| formula | space group | system | method | result |
|---|---|---|---|---|
| HfPN3 | C2/c | temp. 300 K | r2SCAN | lattice thermal conductivity 8.5 W/(m K); isotopically pure lattice thermal conductivity 8.5 W/(m K); lattice thermal conductivity in 100 nm grains 5.1 W/(m K); lattice thermal diffusivity 3.5 mm²/s; isochoric heat capacity 2.41 MJ/(m³ K); heat capacity weighted anharmonic linewidth percent of frequency 1.3 |
| Sc12Co5Te | Immm | - | r2SCAN | magnetic moment 0.0 μB/atom |
| K3Y3ZrS8 | R-3m | - | r²SCAN+rVV10 | energy above hull 0.0 meV/atom; cohesive energy 5.22 eV/atom; density 3.06 g/cm³ |
| Zn2TaN3 | Cmc2_1 | - | r2SCAN | formation energy -0.7 eV/atom |